First-principles data

With PET-OMAD-S (machine-learned potential), we obtain for cubic AlPtMo6 (space group Pm-3) a lowest optical phonon at the zone centre (negative if imaginary) of 112.2 cm⁻¹, a mean linear thermal expansion coefficient at 300 K of 6.027 10⁻⁶/K, a mean Grüneisen parameter at 300 K of 1.778, a heat capacity at constant pressure at 300 K of 184.72 J/(mol K) and an entropy at 298.15 K of 225.28 J/(mol K). With GGA-PBEsol, we obtain for ZrN (space group P63/mmc) a lowest optical phonon at the zone centre (negative if imaginary) of 180.2 cm⁻¹, a mean linear thermal expansion coefficient at 300 K of 5.807 10⁻⁶/K, a thermal expansion coefficient across the c axis at 300 K of 5.432 10⁻⁶/K, a thermal expansion coefficient along the c axis at 300 K of 6.557 10⁻⁶/K, a mean Grüneisen parameter at 300 K of 1.696 and a heat capacity at constant pressure at 300 K of 38.96 J/(mol K). In experiments on ZrN (Fm-3m), the linear thermal expansion coefficient is 7.24 10⁻⁶/K (293 to 1373 K, 4.4% porosity) and the linear thermal expansion coefficient is 7.24 10⁻⁶/K (293 to 1373 K, porosity 4.4%). In experiments on ZrN (cubic, Fm-3m), the heat capacity is 42 J/(mol K). Calculations on cubic ZrSeTe (space group F-43m) with PET-OMAD-S (machine-learned potential) yield a lowest optical phonon at the zone centre (negative if imaginary) of 60.45 cm⁻¹, a mean linear thermal expansion coefficient at 300 K of 13.00 10⁻⁶/K, a mean Grüneisen parameter at 300 K of 0.917, a heat capacity at constant pressure at 300 K of 72.96 J/(mol K) and an entropy at 298.15 K of 120.30 J/(mol K). With r²SCAN, we obtain for cubic CdCu2Mg (space group Fm-3m) a lowest optical phonon at the zone centre (negative if imaginary) of 116.2 cm⁻¹, a mean linear thermal expansion coefficient at 300 K of 20.13 10⁻⁶/K, a mean Grüneisen parameter at 300 K of 2.145, a heat capacity at constant pressure at 300 K of 99.36 J/(mol K) and an entropy at 298.15 K of 151.08 J/(mol K). Calculations on orthorhombic CuPdRhTi (space group Pmmm) with PET-OMAD-S (machine-learned potential) yield a lowest optical phonon at the zone centre (negative if imaginary) of 137.0 cm⁻¹, a mean linear thermal expansion coefficient at 300 K of 11.52 10⁻⁶/K, a mean Grüneisen parameter at 300 K of 2.281, a heat capacity at constant pressure at 300 K of 96.28 J/(mol K) and an entropy at 298.15 K of 127.68 J/(mol K). With r²SCAN, we obtain for GaAl3PN3 (space group Pm) a lowest optical phonon at the zone centre (negative if imaginary) of 161.1 cm⁻¹, a mean linear thermal expansion coefficient at 300 K of 3.583 10⁻⁶/K, a mean Grüneisen parameter at 300 K of 0.748, a heat capacity at constant pressure at 300 K of 139.92 J/(mol K) and an entropy at 298.15 K of 114.00 J/(mol K). With r²SCAN, we obtain for tetragonal Al4InN5 (space group I-4) a lowest optical phonon at the zone centre (negative if imaginary) of 204.8 cm⁻¹, a mean linear thermal expansion coefficient at 300 K of 3.181 10⁻⁶/K, a mean Grüneisen parameter at 300 K of 0.801, a heat capacity at constant pressure at 300 K of 158.7 J/(mol K) and an entropy at 298.15 K of 119.9 J/(mol K). Calculations on H-LaBO3 with PET-OMAD-S (machine-learned potential) yield a lowest optical phonon at the zone centre (negative if imaginary) of 57.03 cm⁻¹, a mean linear thermal expansion coefficient at 300 K of 8.718 10⁻⁶/K, a mean Grüneisen parameter at 300 K of 0.953, a heat capacity at constant pressure at 300 K of 88.25 J/(mol K) and an entropy at 298.15 K of 111.05 J/(mol K).